Calculated properties

With r2SCAN, we obtain for Ca2MgGe2O7 [P-421m] a formation energy of -2.6 eV per atom.
Calculations on Y4CON2 [R-3m] with r2SCAN yield a formation energy of -1.9 eV per atom.
Calculations on LiTl2NbS4 [Fddd] with r²SCAN+rVV10 yield a formation energy of -0.9 eV per atom.
Calculations on Mg3HgTe4 [P-43m] with r²SCAN+rVV10 yield a formation energy of -0.8 eV per atom.
Calculations on ZrAgZn2 [P4/mmm] with r2SCAN yield a formation energy of -0.2 eV per atom.
With HSE06, we obtain for CaCd3O4 [Cmmm] a formation energy of -1.5 eV per atom.
Calculations on Mn5Ir [P4/mmm] with RPA@PBEsol (remark: doubtful: it includes the strain energy of another functional's geometry) yield a formation energy of 0.0 eV per atom.
Calculations on YZnP [P-6m2] with r2SCAN yield a formation energy of -0.9 eV per atom.
With r2SCAN, we obtain for Ba2Zn(BO3)2 [R-3m] a formation energy of -2.7 eV per atom.
Calculations on Eu9MgB20O41S2 [P63/m] with revPBE yield a formation energy of -2.5 eV per atom.
Calculations on SnGeN2 [Ima2] with PBEsol yield a formation energy of 0.0 eV per atom.
Calculations on Al2In3NAs4 [Cm] with HSE06 yield a formation energy of -0.4 eV per atom.